Simulation summary

## silver zinc platinum oxide Ag$_{2}$ZnPtO$_{4}$ [#10]
DFT-HSE06 results
enthalpy of formation: -0.64 eV per atom

## intermetallic Zr$_{6}$FeSn$_{2}$ [#189]
DFT-r2SCAN results
enthalpy of formation: -0.38 eV per atom

## LiCr2TaO6 [R3]
r2SCAN+U results
enthalpy of formation: -2.64 eV per atom

## NbTe (niobium monotelluride) [#194]
DFT-PBEsol results
enthalpy of formation: -0.12 eV per atom

## ZrAuGa2 [P4/mmm]
DFT-r2SCAN results
enthalpy of formation: -0.56 eV per atom

## tetragonal Ba2AuTe2F2 [P-4m2, No. 115]
r2SCAN+rVV10 results
enthalpy of formation: -2.39 eV per atom

## intermetallic Y$_{2}$Zn [#139]
DFT-r2SCAN results
enthalpy of formation: -0.24 eV per atom

## intermetallic Nb$_{3}$Cu$_{4}$ [#139]
SCAN results
remark: doubtful: it includes the strain energy of another functional's geometry
enthalpy of formation: 0.15 eV per atom

## intermetallic Sc$_{2}$ZrRh$_{3}$ [#123]
DFT-r2SCAN results
enthalpy of formation: -0.98 eV per atom

## Sc6O [P-31m]
DFT (LDA) results
remark: doubtful: it includes the strain energy of another functional's geometry
enthalpy of formation: -0.96 eV per atom

## Sr3Al5P [P21/m]
DFT-r2SCAN results
enthalpy of formation: -0.51 eV per atom

## YAsO3 [R3m]
DFT-r2SCAN results
enthalpy of formation: -2.59 eV per atom